DFT results

Q: What does r2SCAN+U give for CsCoPuCl6 (C2)?
A: The saturation magnetic polarisation J$_s$ is 0.075 T.

Task: estimate the r²SCAN result for tetragonal Pd$_9$V$_2$Nb (P4/mmm, no. 123).
Answer: saturation magnetic polarisation J$_s$ 0.24 T and spin polarisation at the Fermi level 81 %

Q: What does r2SCAN+U give for monoclinic MoInSr$_2$O$_6$ (P2$_1$/c, no. 14)?
A: The saturation magnetic polarisation J$_s$ is 0.088 T.

Task: estimate the r2SCAN+U result for rhombohedral CeNa$_2$RbF$_6$ (R3, no. 146).
Answer: saturation magnetic polarisation J$_s$ 0.070 T